Simulation summary

r²SCAN+rVV10 run on PdTlPb (F-43m) finished: volume of the conventional unit cell (12 atoms) = 292.0 Å³
r2SCAN run on orthorhombic yttrium tantalate (Cmc2₁) finished: conventional cell volume = 314.6 Å³, number of formula units Z = 4, volume per atom = 13.11 Å³
PET-OMATPES (a learned potential that was trained on r²SCAN), at its own relaxed structure and not DFT's run on scacchite (manganese chloride) finished: unit cell volume (hexagonal axes, 9 atoms) = 215.7 Å³
r²SCAN+rVV10 run on ZrSnSe2Te2 (P3m1) finished: unit-cell volume = 173.5 Å³, number of formula units Z = 1
GFN1-xTB (tight binding) run on Ga2PAs (P3m1) finished: unit-cell volume = 92.70 Å³, number of formula units Z = 1
B3LYP run on Th3Si2 (P4/mbm) finished: volume of the conventional unit cell = 268.4 Å³, number of atoms in the cell = 10
r2SCAN run on Al2AsSb (P-4m2) finished: unit cell volume = 104.3 Å³, number of atoms in the cell = 4
HSE06+D3(BJ) run on triclinic Hg₃Sb₂BrCl (P1) finished: unit cell volume = 221.6 Å³, number of formula units Z = 1
r2SCAN run on tetragonal Ti₄IrAu (P4/mmm) finished: unit cell volume (6 atoms) = 97.17 Å³
Stillinger-Weber (force field) run on trigonal Hg₄S₂SeTe (P3m1) finished: volume of the unit cell = 221.8 Å³, number of formula units Z = 1
PET-OMAD-S (machine-learned potential) run on ScTi3N4 (Pm-3m) finished: unit cell volume (8 atoms) = 77.23 Å³
vdW-DF2 run on trigonal Te (P3221) (remark: doubtful: it relaxed to a cell whose proportions differ from the given one's by over 8%) finished: volume of the unit cell (3 atoms) = 123.4 Å³